NaSr3SbO6 (R-3c), ion: Na, by: vacancy, directions: 1 by a learned potential (on structures that it relaxed and DFT didn't) -> MLIP migration energy for vacancy-mediated Na diffusion along the most favorable pathway 4.31 eV